With r2SCAN+rVV10, we obtain for AlInMgAs2Te (P6_3mc, #186) a cell volume of 992.2 Å³ and a number of formula units Z of 6.

Calculations on CuCoF3 (copper cobalt fluoride) (Pmma, #51) with r2SCAN+U yield a unit-cell volume (10 atoms) of 130.5 Å³ and a volume per atom of 13.05 Å³.

Calculations on AgBa4Na2KTe4F4 (P-42m, #111) with r2SCAN+rVV10 yield a unit-cell volume of 436.6 Å³ and a number of formula units Z of 1.

Calculations on the Fe-Mn-Co compound Fe3MnCo2 (Cmmm, #65) with PBEsol (remark: doubtful) yield a cell volume V (Z = 2) of 123.9 Å³.